Calculated properties

1. silver zinc tin sulfide (space group I-4, #82), tin-site vacancy: HSE06 (-1/-2) double acceptor level above the valence band 1.12 eV, (-1/-2) double acceptor level below the conduction band 0.51 eV
2. barium gallium tin hydride (BaGaSnH) (space group P3m1, #156), hydrogen self-interstitial: r2SCAN with HSE06 band edges (remark: further charges may be stable) (+1/-1) transition level above the valence band 0.74 eV, (+1/-1) transition level below the conduction band 0.08 eV
3. Sr2Al6O11 (space group Pnnm), O vacancy, site 8h at 0.15 0.95 0.16: r2SCAN with HSE06 band edges (remark: further charges may be stable) (+2/+1) double donor level above the valence band 3.15 eV, (+2/+1) double donor level below the conduction band 2.79 eV, (+1/0) donor level above the valence band 3.71 eV, (+1/0) donor level below the conduction band 2.23 eV
4. yttrium aluminum nitride (YAl7N8) (space group Cm, #8), nitrogen antisite on the aluminum site, Wyckoff 4b, (x, y, z) = (0.25, 0.26, 0.51): r2SCAN with HSE06 band edges (remark: further charges may be stable) (+2/0) transition level above the valence band 1.17 eV, (+2/0) transition level below the conduction band 3.36 eV, (0/-1) acceptor level above the valence band 2.47 eV, (0/-1) acceptor level below the conduction band 2.06 eV, (-1/-2) double acceptor level above the valence band 3.92 eV, (-1/-2) double acceptor level below the conduction band 0.61 eV
5. barium lanthanum platinum oxide (BaLa2PtO5) (space group P4/mbm, #127), barium-site vacancy: HSE06 (remark: further charges may be stable) (-1/-2) double acceptor level above the valence band 0.49 eV, (-1/-2) double acceptor level below the conduction band 3.18 eV
6. Al4GeO8 (space group C2/m, #12), oxygen-site vacancy, lattice site 4i, frac. coords [0.36, 0, 0.54]: DD-RSH-CAM (remark: further charges may be stable) (+2/0) transition level above the valence band 5.39 eV, (+2/0) transition level below the conduction band 2.74 eV
7. TeO2 (space group Fdd2), O vacancy: HSE06 (remark: further charges may be stable) (+2/0) transition level above the valence band 1.92 eV, (+2/0) transition level below the conduction band 2.48 eV
8. Rh2O3(II)-type alumina, substitutional sulfur on the oxygen site, 8d site (0.15, 0.39, 0.4): HSE06 (remark: further charges may be stable) (+4/+2) transition level above the valence band 1.14 eV, (+4/+2) transition level below the conduction band 6.35 eV, (+2/0) transition level above the valence band 1.92 eV, (+2/0) transition level below the conduction band 5.57 eV
9. α-Y2TiO5, substitutional niobium on the titanium site: DD-RSH-CAM (+1/0) donor level above the valence band 4.88 eV, (+1/0) donor level below the conduction band 2.03 eV, (0/-1) acceptor level above the valence band 6.24 eV, (0/-1) acceptor level below the conduction band 0.67 eV
10. strontium calcium sulfide (SrCa5S6) (space group C2/m, #12), sulfur-site vacancy, Wyckoff 8j, x = 0.24, y = 0.33, z = 0.75: HSE06 (remark: further charges may be stable) (+2/+1) double donor level above the valence band 1.79 eV, (+2/+1) double donor level below the conduction band 1.64 eV, (+1/0) donor level above the valence band 2.84 eV, (+1/0) donor level below the conduction band 0.58 eV
11. Ca2Ge (space group Pnma), interstitial Ge: r2SCAN with HSE06 band edges (+1/0) donor level above the valence band 0.15 eV, (+1/0) donor level below the conduction band 0.59 eV, (0/-1) acceptor level above the valence band 0.36 eV, (0/-1) acceptor level below the conduction band 0.38 eV, (-1/-2) double acceptor level above the valence band 0.53 eV, (-1/-2) double acceptor level below the conduction band 0.21 eV
12. thallium hafnium selenide (Tl2HfSe3) (space group P21/m, #11), thallium-site vacancy, at (0.06, 0.25, 0.16) on a 2e lattice site: HSE06 (0/-1) acceptor level above the valence band 0.00 eV, (0/-1) acceptor level below the conduction band 1.02 eV
13. hexagonal cadmium telluride, tellurium self-interstitial: HSE06 (+2/+1) double donor level above the valence band 0.06 eV, (+2/+1) double donor level below the conduction band 1.55 eV, (+1/0) donor level above the valence band 0.39 eV, (+1/0) donor level below the conduction band 1.22 eV
14. Te2SO7 (space group Pmn21, #31), substitutional niobium on the tellurium site: DD-RSH-CAM (+1/0) donor level above the valence band 3.69 eV, (+1/0) donor level below the conduction band 2.62 eV, (0/-3) transition level above the valence band 4.49 eV, (0/-3) transition level below the conduction band 1.82 eV
15. C11H10Cu2I2N2S (space group P-1, #2), nitrogen-site vacancy, lattice site 2i, frac. coords [0.13, 0.42, 0.38]: HSE06 (0/-1) acceptor level above the valence band 1.56 eV, (0/-1) acceptor level below the conduction band 1.22 eV
16. zinc-blende GaP (space group F-43m), Mg on Ga's site next to a vacancy of P: HSE06 (+2/0) transition level above the valence band 0.30 eV, (+2/0) transition level below the conduction band 1.94 eV, (0/-1) acceptor level above the valence band 1.45 eV, (0/-1) acceptor level below the conduction band 0.79 eV, (-1/-2) double acceptor level above the valence band 1.61 eV, (-1/-2) double acceptor level below the conduction band 0.63 eV
17. monoclinic hafnium oxide (space group P21/c, #14), complex of substitutional calcium on the hafnium site and substitutional yttrium on the hafnium site: PBE0 (remark: the host may rearrange around Ca_Hf–Y_Hf(-1)) (-1/-3) transition level above the valence band 2.04 eV
18. silicon disulfide (space group P21/c, #14), substitutional chlorine on the sulfur site, at (0.25, 0.14, 0.49) on a 4e lattice site: HSE06 (+1/-1) transition level above the valence band 2.57 eV, (+1/-1) transition level below the conduction band 1.51 eV
19. magnesium mercury tin phosphide (MgHgSn2P4) (space group I-4, #82), substitutional antimony on the tin site, 2d position, fractional coordinates 0, 0.5, 0.75: r2SCAN+rVV10 with HSE06 band edges (+1/0) donor level above the valence band 1.33 eV, (+1/0) donor level below the conduction band 0.02 eV
20. K2GeSe3 (space group P-1, #2), substitutional nitrogen on the selenium site, lattice site 2i, frac. coords [0.28, 0.96, 0.47]: HSE06 (0/-1) acceptor level above the valence band 1.21 eV, (0/-1) acceptor level below the conduction band 1.46 eV
21. calcium bismuth fluoride (Ca5Bi3F) (space group I4/mcm, #140), substitutional tellurium on the bismuth site, Wyckoff site 8h, x = 0.34, y = 0.84, z = 0: HSE06 (+1/0) donor level above the valence band 0.42 eV, (+1/0) donor level below the conduction band 0.00 eV
22. ordered Mg0.5Hg0.5O (space group R-3m, #166), mercury self-interstitial: HSE06 (+2/+1) double donor level above the valence band 2.09 eV, (+2/+1) double donor level below the conduction band 1.13 eV, (+1/0) donor level above the valence band 2.45 eV, (+1/0) donor level below the conduction band 0.77 eV, (0/-1) acceptor level above the valence band 2.79 eV, (0/-1) acceptor level below the conduction band 0.42 eV
23. copper zinc silicon selenide (space group Pmn21, #31), substitutional magnesium on the copper site: HSE06 (+1/0) donor level above the valence band 1.73 eV, (+1/0) donor level below the conduction band 0.02 eV
24. Ag2CdSiSe3S (space group Cm, #8), substitutional indium on the cadmium site: r2SCAN+rVV10 with HSE06 band edges (+1/-1) transition level above the valence band 1.22 eV, (+1/-1) transition level below the conduction band 0.30 eV
25. rubidium neodymium molybdenum oxide (RbNdMo2O8) (space group Pbcn, #60), oxygen self-interstitial: HSE06 (remark: 4f levels left out) (+2/+1) double donor level above the valence band 1.26 eV, (+2/+1) double donor level below the conduction band 3.87 eV, (+1/0) donor level above the valence band 1.45 eV, (+1/0) donor level below the conduction band 3.68 eV, (0/-2) transition level above the valence band 3.21 eV, (0/-2) transition level below the conduction band 1.92 eV
26. calcium magnesium silicide (space group Pnma, #62), magnesium-site vacancy: r2SCAN with HSE06 band edges (0/-1) acceptor level above the valence band 0.01 eV, (0/-1) acceptor level below the conduction band 0.29 eV, (-1/-2) double acceptor level above the valence band 0.03 eV, (-1/-2) double acceptor level below the conduction band 0.27 eV
27. potassium hexafluorogermanate (space group P-3m1, #164), substitutional aluminum on the germanium site: DD-RSH-CAM (remark: further charges may be stable) (0/-1) acceptor level above the valence band 5.09 eV, (0/-1) acceptor level below the conduction band 8.39 eV
28. non-crystalline YO (atomic ratio Y:O = 40:60), substitutional silicon on the yttrium site, average over sites: r2SCAN (remark: the same calculation in HSE06 failed its lab check; a learned potential made the glass) (+1/0) donor level above the valence band 3.68 eV, (0/-1) acceptor level above the valence band 3.23 eV, (+1/-1) transition level above the valence band 3.45 eV
29. lithium aluminum nitride (space group Ia-3, #206), nitrogen self-interstitial: DD-RSH-CAM (-1/-3) transition level above the valence band 5.12 eV, (-1/-3) transition level below the conduction band 0.04 eV
30. Ruddlesden-Popper barium orthostannate, barium self-interstitial: r2SCAN with HSE06 band edges (remark: further charges may be stable) (+2/+1) double donor level above the valence band 4.30 eV, (+2/+1) double donor level below the conduction band 0.07 eV, (+1/0) donor level above the valence band 4.35 eV, (+1/0) donor level below the conduction band 0.02 eV
31. Ra2B5O9I (space group Pnn2, #34), oxygen self-interstitial: HSE06 (0/-2) transition level above the valence band 2.56 eV, (0/-2) transition level below the conduction band 2.78 eV
32. lanthanum selenide (La10Se19) (space group P42/n, #86), substitutional arsenic on the selenium site, Wyckoff position 8g (0.07, 0.61, 0.75): r2SCAN+rVV10 with HSE06 band edges (remark: further charges may be stable) (+1/-1) transition level above the valence band 0.30 eV, (+1/-1) transition level below the conduction band 0.75 eV